Q: What does r2SCAN+U give for Co2Na3O5 (space group No. 2)?
A: The crystallographic density D_x is 4.50 g/cm³.

Q: What does r2SCAN+U give for BaDy2NiO5 (space group No. 71)?
A: The formation energy is -3.16 eV per atom.